Computed values

| crystal | symmetry | theory | result |
|---|---|---|---|
| TaMnCoAl | F-43m | r2SCAN | average phonon frequency of the Ta atoms 154 1/cm; average phonon frequency of the Mn atoms 270 1/cm; average phonon frequency of the Co atoms 235 1/cm; average phonon frequency of the Al atoms 329 1/cm |
| BaBr$_2$O$_6$ | Fdd2 | r2SCAN | average phonon frequency of the Ba atoms 94 1/cm; average phonon frequency of the Br atoms 252 1/cm; average phonon frequency of the O atoms 385 1/cm |
| Fe2PdO5 | C2/c | r2SCAN+U | average phonon frequency of the Fe atoms 248 1/cm; average phonon frequency of the Pd atoms 264 1/cm; average phonon frequency of the O atoms 456 1/cm |
| NiMnTeS | R3m | r2SCAN+rVV10 | average phonon frequency of the Ni atoms 196 1/cm; average phonon frequency of the Mn atoms 157 1/cm; average phonon frequency of the Te atoms 114 1/cm; average phonon frequency of the S atoms 233 1/cm |
| NiMg$_2$O$_3$ | C2/m | r2SCAN+U | average phonon frequency of the Mg atoms 349 1/cm; average phonon frequency of the Ni atoms 230 1/cm; average phonon frequency of the O atoms 444 1/cm |
| Ba2Zn2P3 | C2/m | r2SCAN+rVV10 | average phonon frequency of the Ba atoms 93 1/cm; average phonon frequency of the Zn atoms 128 1/cm; average phonon frequency of the P atoms 235 1/cm |
| SnHfSe$_4$ | C2/m | r2SCAN+rVV10 | average phonon frequency of the Hf atoms 91 1/cm; average phonon frequency of the Sn atoms 120 1/cm; average phonon frequency of the Se atoms 142 1/cm |
| weberite-type Ca$_2$Sb$_2$O$_7$ | - | r2SCAN | average phonon frequency of the Ca atoms 193 1/cm; average phonon frequency of the Sb atoms 249 1/cm; average phonon frequency of the O atoms 449 1/cm |